{"formula": "cubic SrHfO3", "sg": "Pm-3m", "case": "(210) surface, ending in half a plane of SrO over HfO2, from the bulk band edges", "xc": "r2SCAN", "E_vac − E_CBM [eV]": 0.41}
{"formula": "Ag2HgI4", "sg": "I-42m", "case": "(101) surface, 5.7 Å film", "xc": "LDA", "E_vac − E_CBM [eV]": 4.08}
{"formula": "NiSeO4", "sg": "Cmcm", "case": "(001) surface, ending in half a plane of Ni over O, from the bulk band edges", "xc": "HSE06", "E_vac − E_CBM [eV]": 3.31}
{"formula": "(10-11) GaAlO3 surface", "sg": "R32", "case": "O termination above Ga, O and Ga, from the bulk band edges", "xc": "r2SCAN", "E_vac − E_CBM [eV]": 3.46}
{"formula": "K3HSe2O8", "sg": "C2/c", "case": "(001) surface, ending in half a plane of K over K and 2 O, from the bulk band edges", "xc": "HSE06", "E_vac − E_CBM [eV]": 1.18}
{"formula": "(001) wolframite-type ScTaO4 surface", "case": "O termination above O and ScTa, from the bulk band edges", "xc": "r2SCAN", "E_vac − E_CBM [eV]": 2.81}
{"formula": "(010) K2PbSn2Se4 surface", "sg": "C2/m", "case": "8.3 Å slab", "xc": "r2SCAN", "E_vac − E_CBM [eV]": 2.47}
{"formula": "CuClI", "sg": "P-1", "case": "(100) surface, 8.1 Å film", "xc": "PBEsol", "E_vac − E_CBM [eV]": 6.03}
{"formula": "(110) CoCrO4 surface", "sg": "Cmcm", "case": "4.5 Å slab", "xc": "HSE06", "E_vac − E_CBM [eV]": 5.43}
{"formula": "(010) Cs2LiSb surface", "sg": "Cmcm", "case": "8.7 Å slab", "xc": "PBEsol", "E_vac − E_CBM [eV]": 1.16}
{"formula": "(100) Ag2InBS4 surface", "sg": "I-4", "case": "5.5 Å slab", "xc": "PBEsol", "E_vac − E_CBM [eV]": 4.58}
{"formula": "(001) YMoN3 surface", "sg": "C2/c", "case": "N termination above 2 N, from the bulk band edges", "xc": "HSE06", "E_vac − E_CBM [eV]": 4.30}